Computed values

Cu2Al2Se3S (C2, monoclinic) was studied in HSE06, where its unit-cell volume equals 337.0 Å³ and its number of atoms in the cell equals 16. Within r2SCAN, Ba2Cu3Si (P6/mmm, hexagonal) is found to have a unit-cell volume of 300.7 Å³ and a number of formula units Z of 2. H3AsO3 (R3, rhombohedral) was studied in r2SCAN+rVV10, where its unit-cell volume (hexagonal axes, Z = 3) equals 233.9 Å³. Within PBEsol, KHf2PbS6 (C2/c, monoclinic) is found to have a unit-cell volume of 986.5 Å³ and a number of atoms in the cell of 40.